Computed values

formula, symmetry, functional, volume of the unit cell (Z = 8) [Å³]
GeO (germanous oxide), P2_12_12_1, r2SCAN, 248.3